{"compound": "andalusite-type Al2GeO5", "system": "iron interstitial defect (Fe_i)", "method": "DFT-r2SCAN", "remark": "with one Ge atom pushed out of its site, with the framework broken", "single-atom iron binding energy in the host [eV]": -2.75}